DFT results

ScCdNi4 (F-43m), -2% uniaxial strain along [001]
functional: PBEsol+DMFT
γ: 13.638 mJ/(mol K²)

VRu2Ni (P4/mmm, No. 123)
functional: PBEsol+DMFT
γ: 11.308 mJ/(mol K²)

ordered Ta0.5Nb0.5N (Pmma, No. 51), 1 + 1 superlattice
functional: PBEsol+DMFT
γ: 0.996 mJ/(mol K²)

SrCoCuGe2 (I-4m2, No. 119), on the lattice of SrPdCuGe2
functional: PBEsol+DMFT
γ: 19.410 mJ/(mol K²)

CoGe (P63/mmc, No. 194), started as P63/mmc
functional: PBEsol+DMFT
γ: 3.492 mJ/(mol K²)

Ru3Ni5 (Cmmm, No. 65), on the lattice of Fe3Ni5
functional: PBEsol+DMFT
γ: 38.120 mJ/(mol K²)

ZnV2Se4 (C2/m, No. 12)
functional: PBEsol+DMFT
γ: 25.361 mJ/(mol K²)

Nb3CON (Imm2, No. 44)
functional: PBEsol+DMFT
γ: 1.854 mJ/(mol K²)

PtCoNi4 (Pmmm, No. 47)
functional: PBEsol+DMFT
γ: 119.82 mJ/(mol K²)

YTiGe (I4/mmm, No. 139)
functional: PBEsol+DMFT
γ: 16.047 mJ/(mol K²)

Ir2RhAl8, (001) thin film, about 11 Å thick (on the ordered crystal's own axes), with Ga for the outermost Al
functional: PBEsol+DMFT
γ: 5.83 mJ/(mol K²)

Sc7Co2Se2 (Imm2, No. 44)
functional: PBEsol+DMFT
γ: 20.42 mJ/(mol K²)